Crystal; Symmetry; Theory; Result
CuIn2GeO6; P-6m2; PBEsol; "cell volume V 117.0 Å³; number of formula units Z 1"
orthorhombic Ga4PAs3; Amm2; r2SCAN; "cell volume V 353.5 Å³; number of formula units Z 2"
ScVB4; Immm; r2SCAN; cell volume V (12 atoms) 105.2 Å³
Nb2WMo; Cmm2; MS-PBEl; "cell volume V 133.1 Å³; number of formula units Z 2; volume per atom 16.63 Å³"
trigonal Pb3Ge2Si; P3m1; PET-OMat-S (machine-learned potential); cell volume V (6 atoms) 195.7 Å³
C7H6N4S; P-1; LDA; "cell volume V 352.3 Å³; number of formula units Z 2"
tetragonal NbW2B; P42/n; r2SCAN; "cell volume V 442.6 Å³; number of formula units Z 8"
triclinic W12TaMo; P-1; PBEsol; cell volume V (Z = 1) 220.8 Å³